HISS gives NiAs-type titanium monoselenide in P6$_3$/mmc ((11-20) biaxial strain, ε$_∥$ = +2%, ε$_⊥$ = 0) (remark: doubtful) a mean magnitude of the group velocity on the Fermi surface of 3.239 10⁵ m/s.
LDA gives vanadium ditelluride (VTe$_2$) in R3m (under 0.5 GPa) a mean magnitude of the group velocity on the Fermi surface of 2.128 10⁵ m/s.
LDA gives Au$_2$SnBi in P-6m2 a mean magnitude of the group velocity on the Fermi surface of 8.412 10⁵ m/s.
LDA predicts that ZnAl in R-3m (remark: doubtful) has a mean magnitude of the group velocity on the Fermi surface of 11.66 10⁵ m/s.
PBEsol gives FePt$_2$Ni in P4/mmm (uniaxially strained by -0.5% along [100]) (remark: doubtful) a mean magnitude of the group velocity on the Fermi surface of 3.082 10⁵ m/s.
HSE06 predicts that CaZn$_2$In in Fm-3m (remark: doubtful) has a mean magnitude of the group velocity on the Fermi surface of 10.13 10⁵ m/s.
HSE06 gives platinum monogermanide (PtGe) in P6$_3$/mmc (remark: doubtful) a mean magnitude of the group velocity on the Fermi surface of 11.19 10⁵ m/s.
r²SCAN predicts that Ti in P6/mmm has a mean magnitude of the group velocity on the Fermi surface of 2.239 10⁵ m/s.
LDA predicts that In2SnPb in I-4m2 (remark: doubtful) has a mean magnitude of the group velocity on the Fermi surface of 10.08 10⁵ m/s.
SG4 predicts that AgAl$_3$ in Pmmm (remark: doubtful) has a mean magnitude of the group velocity on the Fermi surface of 11.42 10⁵ m/s.
BLYP predicts that VPt in Pm-3m (remark: doubtful) has a mean magnitude of the group velocity on the Fermi surface of 2.928 10⁵ m/s and a DOS spin polarization near E$_F$ of 54.85 %.
WC predicts that CaPt2Al in P4/mmm (remark: doubtful) has a mean magnitude of the group velocity on the Fermi surface of 4.564 10⁵ m/s.